Computed values

[r²SCAN] Zr3V2Ga3 (P63/mcm): elastic constant (C11) = 235 GPa, elastic constant (C12) = 103 GPa, elastic constant (C13) = 39.4 GPa, elastic constant (C33) = 212 GPa, elastic constant (C44) = 63.7 GPa
[r²SCAN] orthorhombic ZrCu6Al6 (Immm, No. 71): elastic constant (C11) = 224 GPa, elastic constant (C12) = 70.1 GPa, elastic constant (C13) = 92.6 GPa, elastic constant (C22) = 298 GPa, elastic constant (C23) = 57.1 GPa, elastic constant (C33) = 270 GPa
[r²SCAN] monoclinic Ba2Ni2Sn2N (C2/m, No. 12): elastic constant (C46) = 4.6 GPa
[r²SCAN] tetragonal Y4RuIn3 (P4/mmm, No. 123): elastic constant (C11) = 115 GPa, elastic constant (C12) = 41.3 GPa, elastic constant (C13) = 67.7 GPa, elastic constant (C33) = 71.8 GPa, elastic constant (C44) = 49.7 GPa, elastic constant (C66) = 46.7 GPa
[r²SCAN] CoSi (C2/m): elastic constant (C46) = -6.4 GPa
[r²SCAN+rVV10] monoclinic C7H4S3 (C2/c, No. 15): elastic constant (C44) = 5.0 GPa, elastic constant (C55) = 5.4 GPa, elastic constant (C66) = 8.2 GPa, elastic constant (C15) = -1.9 GPa, elastic constant (C25) = -1.3 GPa, elastic constant (C35) = 5.0 GPa
[r²SCAN] orthorhombic ordered Mg0.5Zn0.5O (Pna21, No. 33): elastic constant (C11) = 206 GPa, elastic constant (C12) = 115 GPa, elastic constant (C13) = 103 GPa, elastic constant (C22) = 203 GPa, elastic constant (C23) = 102 GPa, elastic constant (C33) = 185 GPa
[r²SCAN] orthorhombic Ca3Ag3Al8 (Immm, No. 71): elastic constant (C44) = 49.4 GPa, elastic constant (C55) = 48.1 GPa, elastic constant (C66) = 58.6 GPa